First-principles data

[DFT (r2SCAN)] HfTaAlC (P6̄m2, #187): average volume of hafnium atoms by Bader partitioning = 13.8 Å3, average volume of tantalum atoms by Bader partitioning = 15.3 Å3, average volume of aluminum atoms by Bader partitioning = 19.9 Å3, average volume of carbon atoms by Bader partitioning = 12.0 Å3
[hybrid DFT (HSE06)] CaAg2NpCl8 (P2/m): computed band-gap energy = 2.1 eV
[r2SCAN with spin–orbit coupling] MgZr₂Fe (P4/mmm, #123): Fe orbital moment for magnetization along the c axis = 0.039 μB
[r2SCAN+rVV10 with HSE06 band edges] Bi3InSn2Se8 (C2/m), Sn vacancy, in the growth that favours it most (remark: further charges may be stable): defect formation energy E^f for a mid-gap Fermi level = 1.39 eV
[DFT (LDA)] ScHf₃Te₈ (C2/m, #12), 2D form, 2 layers thick: electronic DOS in a window of about ±0.2 eV centered on the Fermi energy = 0.278 states/eV per atom
[r2SCAN+rVV10] GeSb₄S₇ (P3̄m1, #164) (remark: has imaginary modes; without LO-TO splitting): highest phonon wavenumber at q = 0 (without LO–TO splitting) = 292 cm⁻¹
[r2SCAN+rVV10] CrPSe₃ (C2/m, #12) (remark: the magnetic order is undecided): net spin moment = 0.6 Bohr magnetons per atom
[DFT (LDA)] SrAl₂Y (Fm3̄m, #225): minimum optical phonon frequency ω_min at the Γ point (imaginary modes negative) = 144.3 cm⁻¹